First-principles data

[r2SCAN] plutonium silicide (PuSi₂) (P6/mmm): magnetic moment = 0.00 μB per formula unit
[PBE] Ca3Cu7NiSn4 (P63mc): magnetic moment = 0.00 μB per formula unit
[r2SCAN] europium ruthenium antimonide (EuRu₄Sb₁₂) (Im-3): magnetic moment = 6.40 μB per formula unit
[r2SCAN] Ag16Hg7PdGe8S32 (P1): magnetic moment = 0.00 μB per formula unit